1. rhombohedral Ca₃Ni₈Zn (R3m, No. 160): r²SCAN + SOC magnetocrystalline anisotropy energy per unit volume 0.13 MJ/m³, E_MAE 0.017 meV per magnetic atom, magnetic polarization J (spin only) 0.13 T